Simulation summary

- FeHC5O4 (C2/m), (20-1) surface, ending in O over O and Fe2H2C10O4: DFT (r2SCAN) direction-averaged surface stress (tensile positive) 0.7 N/m
- monoclinic AlBaNbO5 (C2/c), n-type carriers: r²SCAN with spin–orbit coupling (PF/τ)_max (300 K) 25 ×10¹⁰ W/(m K² s), (PF/τ)_max (600 K) 48 ×10¹⁰ W/(m K² s), (PF/τ)_max (900 K) 64 ×10¹⁰ W/(m K² s)
- NaPt2S3 (P63mc): DFT (r2SCAN) ⟨V_Bader⟩(Na) 10.3 Å3, ⟨V_Bader⟩(Pt) 20.7 Å3, ⟨V_Bader⟩(S) 23.9 Å3
- orthorhombic GeNi (Pnma), +3% uniaxial deformation along [010]: r²SCAN+rVV10 near-Fermi-level density of states (DOS, window half-width ≈ 0.2 eV) 0.293 states/eV per atom, uniaxial stress (tension positive) 3.747 GPa
- fergusonite LuNbO4, n-type carriers: r²SCAN with spin–orbit coupling Seebeck coefficient S at T = 900 K and doping concentration 1e+18 cm⁻³ -837 μV/K, Seebeck coefficient S at T = 900 K and doping concentration 1e+19 cm⁻³ -638 μV/K, Seebeck coefficient S at T = 900 K and doping concentration 1e+20 cm⁻³ -440 μV/K, Seebeck coefficient S at T = 900 K and doping concentration 1e+21 cm⁻³ -244 μV/K
- tetragonal Ag3AsSe4 (I-42m), n-type carriers: HSE06 with spin–orbit coupling Seebeck coefficient S at T = 300 K and doping concentration 1e+18 cm⁻³ -199 μV/K, Seebeck coefficient S at T = 300 K and doping concentration 1e+19 cm⁻³ -65 μV/K, Seebeck coefficient S at T = 300 K and doping concentration 1e+20 cm⁻³ -52 μV/K
- orthorhombic Ba2HgS5 (Pnma): DFT (r2SCAN) cohesive energy per atom 3.76 eV/atom
- rhombohedral Ag3F3O3Se (R3), free holes: r²SCAN with spin–orbit coupling (remark: The undoped crystal's own electrons and holes change the coefficient by 10 μV/K or more up to 10²¹ per cm³ at 300 K, up to 10²¹ at 600 K and up to 10²¹ at 900 K, and the second set's often at heavier doping and lower temperature too. Those values, of which some even have their sign reversed, hang on the overlap, and on giving electrons and holes the same relaxation time. r2SCAN can close a real gap. HSE06 gives these bands a gap of 0.95 eV; The holes are so heavy that they may hop rather than move in bands, which the calculation assumes) Seebeck coefficient S at T = 900 K and doping concentration 1e+18 cm⁻³ -72 μV/K, Seebeck coefficient S at T = 900 K and doping concentration 1e+19 cm⁻³ -72 μV/K, Seebeck coefficient S at T = 900 K and doping concentration 1e+20 cm⁻³ -70 μV/K, Seebeck coefficient S at T = 900 K and doping concentration 1e+21 cm⁻³ -37 μV/K